formula & space group & method & result \\
\hline
BeBO$_{2}$F & #187 & r2SCAN & volume of the conventional unit cell 138.0 Å³; number of formula units Z 3 \\
AuInSn & #8 & r2SCAN & unit cell volume (18 atoms) 440.4 Å³; volume per atom 24.46 Å³ \\
NbPd$_{3}$ & #59 & SOGGA & volume of the unit cell (8 atoms) 118.5 Å³ \\
MgHfPd2 & Cmmm & MACE-MPA-0 (machine-learned potential) & unit cell volume 140.3 Å³; number of formula units Z 2 \\
MnGaSi & #139 & optB86b-vdW & conventional cell volume (Z = 4) 161.2 Å³ \\
zirconium pentatelluride & #63 & SCAN+rVV10 & cell volume V (Z = 4) 807.1 Å³ \\
FeCo$_{4}$Al$_{3}$ & #229 & revTPSS & unit cell volume (16 atoms) 178.7 Å³ \\
Ag$_{2}$Nb$_{2}$S$_{5}$ & #11 & r²SCAN+rVV10 & cell volume V (18 atoms) 337.7 Å³ \\